First-principles data

AlNiGe (No. 129) by r²SCAN → Fermi-level DOS projected onto Ni 3d orbitals (per eV per Ni atom) 0.39, Fermi-level DOS projected onto Al 3p orbitals (per eV per Al atom) 0.16, Fermi-level DOS projected onto Ge 4s orbitals (per eV per Ge atom) 0.036, Fermi-level DOS projected onto Ge 4p orbitals (per eV per Ge atom) 0.32
BiMg₂KTe (No. 62), start: r²SCAN by GW (G0W0@r2SCAN) → computed band-gap energy 2.0 eV
(111)-oriented L12 Rh₃Ta surface by the study of adsorption in the RPA (on RPBE's orbitals and structures) → RPA energy of CO bound to a single surface atom minus that at its lowest-energy other site 0.16 eV
Co₂K₆O₅ (No. 136) by r2SCAN+U → Co-site V_zz 5.23 ×10²¹ V/m², Co quadrupolar asymmetry parameter η_Q 0.35, Co NQCC (absolute value) 53.1 MHz, highest nuclear quadrupole resonance frequency of cobalt 11.2 MHz